crystal	space group	method	remark	result
Bi3 Li10 Sb2 Tl5	No. 166	PBE	-	total magnetic moment 0.00 μB per formula unit
manganese ditelluride	No. 164	r2SCAN+rVV10	-	magnetic moment per formula unit 3.14 μB
In1 Pt8	No. 139	r²SCAN	-	net moment per formula unit 0.00 μB
magnetite (Fe3O4)	Fd-3m	r2SCAN0	-	net magnetic moment 4.00 μB per formula unit
Co2 In1 Nb2	No. 127	r²SCAN	-	net magnetic moment 0.00 μB/formula unit
TlEr3Te2	C2/m	r2SCAN+rVV10	4f moments left out	net moment per formula unit 0.00 μB
NaGdTeS	R3m	r2SCAN+rVV10	-	total magnetic moment 0.00 μB/formula unit
Co8 Ni1 Pd2	No. 12	r²SCAN	another spin order may be lower	net moment m per formula unit 16.37 Bohr magnetons
Ga7 Mg1 Mn2 Sn2	No. 15	PBE	-	net magnetic moment 0.00 μB per formula unit
Al1 B1 Ga1 La1 Mn2	No. 99	MS-PBEl	another spin order may be lower	total spin moment 3.04 μB per formula unit
FrRaHgSb	F-43m	r²SCAN	-	total spin moment 0.00 μB/formula unit
Rh2Ni7	Fmmm	PBEsol+SOC	another spin order may be lower	total spin moment 6.07 μB per formula unit
Co2 Cu5 Ni1	No. 139	r²SCAN	another spin order may be lower	magnetic moment 4.11 μB per formula unit
NaSrAu4	P6/mmm	PBEsol	-	total spin moment per formula unit 0.00 μB
Bi1 Mn1 Se3	No. 12	HSE06	-	magnetic moment per formula unit 0.00 μB
Pt1 S1 Si1	No. 198	r²SCAN	-	net magnetic moment 0.00 μB/formula unit
silicon monochloride	No. 164	r2SCAN+rVV10	-	magnetic moment 0.00 μB per formula unit
Co8 Pd3	No. 12	BEEF-vdW	another spin order may be lower	magnetic moment per formula unit 14.74 μB
Co1 Cu1 Pt1	No. 156	PBE	another spin order may be lower	total magnetic moment per formula unit 1.96 μB
C1 Cl1 Sc2	No. 194	r2SCAN+rVV10	-	total spin moment 0.00 μB per formula unit
Al2 Fe15 Y2	No. 166	r²SCAN	-	net moment 36.70 μB/formula unit
β-NiZn	No. 221	r²SCAN	-	net magnetic moment 0.19 μB per formula unit
Ca1 Gd1 O7 Ta1 Ti1	No. 74	r²SCAN	-	net moment 0.00 μB/formula unit
Co2B	I4/mcm	r²SCAN	-	magnetic moment 2.65 μB/formula unit